{"formula": "orthorhombic Nb5Zn", "sg": "Cmmm", "xc": "r²SCAN", "heat of formation [eV per atom]": -0.01}
{"formula": "InPO4", "sg": "C2221", "xc": "GGA-PBEsol", "effective mass of electrons [m₀]": 0.55}
{"formula": "orthorhombic Sr2Au3Ga5", "sg": "Ibam", "case": "neutral gallium-site vacancy, site 4b at 0.5 0 0.25, Ga-rich", "xc": "r²SCAN", "formation energy E_f [eV]": 0.93}
{"formula": "Cr2AlC MAX phase", "sg": "P63/mmc", "xc": "B3LYP", "local spin moment on Cr [μB]": 1.73, "local spin moment on C [μB]": 0.16}
{"formula": "orthorhombic RbLiPaS3", "sg": "Cmcm", "xc": "HSE", "computed band-gap energy [eV]": 2.34}
{"formula": "α-P3N5", "sg": "C2/c", "xc": "r²SCAN", "hole effective mass in the Fröhlich model [m₀]": 1.1, "Fröhlich effective mass for electrons [m₀]": 1.3}
{"formula": "triclinic Na6MnF12", "sg": "P-1", "xc": "r2SCAN+U", "mean Bader charge on sodium atoms [e]": 0.91, "mean Bader charge on manganese atoms [e]": 2.27, "mean Bader charge on fluorine atoms [e]": -0.64}
{"formula": "SnTe2", "sg": "P63mc", "xc": "vdW-DF3-opt2", "volume per atom [Å³/atom]": 31.2}
{"formula": "rhombohedral MgFeF6", "sg": "R-3", "xc": "PBEsol+U", "spin polarization around the Fermi energy [%]": 100, "largest local spin magnetic moment μ_spin [μB]": 3.777}
{"formula": "cubic Hf6InSb", "sg": "Pm-3", "xc": "r²SCAN", "volume per atom [Å³/atom]": 21.5}
{"formula": "orthorhombic Ti3Sn", "xc": "r²SCAN", "Ti 3d PDOS per atom integrated over occupied states": 3.0, "centre of gravity of the occupied Ti 3d states with respect to the Fermi energy [eV]": -1.29, "Sn 5s PDOS per atom integrated over occupied states": 1.4, "centre of gravity of the occupied Sn 5s states with respect to the Fermi energy [eV]": -8.28, "Sn 5p PDOS per atom integrated over occupied states": 3.3, "centre of gravity of the occupied Sn 5p states with respect to the Fermi energy [eV]": -3.10}
{"formula": "cubic Pd7Au", "sg": "Fm-3m", "xc": "r²SCAN", "Vzz at the Au nucleus [×10²¹ V/m²]": 0.00}
{"formula": "monoclinic Sc3SbPO", "sg": "P21/m", "xc": "r²SCAN", "Vzz at the Sb nucleus [×10²¹ V/m²]": 8.27, "EFG asymmetry parameter η at the Sb site": 0.42, "abs(CQ) for Sb [MHz]": 109, "highest ν_NQR(Sb) [MHz]": 31.6, "Vzz at the P nucleus [×10²¹ V/m²]": 0.84, "EFG asymmetry parameter η at the P site": 0.73}
{"formula": "orthorhombic VRu2", "sg": "Immm", "xc": "MACE-MPA-0 (machine-learned potential)", "heat of formation [eV per atom]": -0.04}
{"formula": "AlGaP (68.75% Al)/GaAs, (110) orientation, at the in-plane lattice constant of GaAs", "xc": "HSE06 + SOC", "barrier height for electrons going from Al0.6875Ga0.3125P to GaAs [eV]": 0.030, "barrier height for holes going from Al0.6875Ga0.3125P to GaAs [eV]": -0.723, "computed Eg(Al0.6875Ga0.3125P) [eV]": 1.997, "computed Eg(GaAs) [eV]": 1.304}
{"formula": "zircon-type ScPO4", "sg": "I41/amd", "xc": "r²SCAN", "per-axis u_rms of O at T = 0 K [pm]": 5.4, "per-axis u_rms of O at room temperature [pm]": 7.5, "per-axis u_rms of P at T = 0 K [pm]": 3.7, "per-axis u_rms of P at room temperature [pm]": 5.5, "per-axis u_rms of Sc at T = 0 K [pm]": 3.9, "per-axis u_rms of Sc at room temperature [pm]": 6.0}
{"formula": "shandite-type Co3In2S2(10-11) slab", "case": "S-terminated, with Co2In beneath", "xc": "r²SCAN", "workfunction [eV]": 5.32}
{"formula": "Cu2ZnSnTe3Se", "sg": "Cm", "xc": "r2SCAN+rVV10", "shear modulus G [GPa]": 24.5, "elastic modulus [GPa]": 64.4, "Poisson coefficient": 0.31, "volumetric mass density [g/cc]": 5.99, "bulk modulus of elasticity [GPa]": 57.2, "A^U": 0.81}
{"formula": "Pt2FeAl", "sg": "I4/mmm", "xc": "r²SCAN", "density of states at the Fermi energy including spin-orbit interaction [per eV per atom]": 0.35, "cohesive energy including spin-orbit coupling [eV per atom]": 5.29}
{"formula": "tetragonal VW2O6", "sg": "P42/mnm", "xc": "r²SCAN", "heat of formation [eV per atom]": -2.31}
{"formula": "tetragonal BaNdFe2O5", "sg": "P4/mmm", "xc": "r2SCAN+U", "Vzz at the Ba nucleus [×10²¹ V/m²]": 7.57, "EFG asymmetry parameter η at the Ba site": 0.00, "abs(CQ) for Ba [MHz]": 43.2, "highest ν_NQR(Ba) [MHz]": 21.6, "Vzz at the Fe nucleus [×10²¹ V/m²]": -1.28, "EFG asymmetry parameter η at the Fe site": 0.00}
{"formula": "tetragonal YMg2Ga", "sg": "P4/mmm", "xc": "r²SCAN", "spectral position of the reflectivity minimum [nm]": 640, "reflectance R(λ_dip) [%]": 56}
{"formula": "rutile TiO2", "observed": "cohesive energy = 6.63 eV per atom (rutile), density = 4.2 g/cm³ (rutile, 293 K)", "xc": "r²SCAN", "E above hull [meV atom⁻¹]": 14, "cohesive energy (E_coh) [eV per atom]": 6.77, "volumetric mass density [g/cc]": 4.25}
{"formula": "SD-Li2PO2N", "case": "at 600 K", "xc": "r²SCAN", "phonon thermal conductivity [W m-1 K-1]": 8.3, "lattice thermal conductivity without isotope scattering [W m-1 K-1]": 8.3, "κL at 100 nm grain size [W m-1 K-1]": 6.5, "phonon thermal diffusivity Dph [mm²/s]": 2.2, "ρc_v [MJ/(m³ K)]": 3.75, "heat-capacity-weighted relative anharmonic linewidth (% of phonon frequency)": 2.6}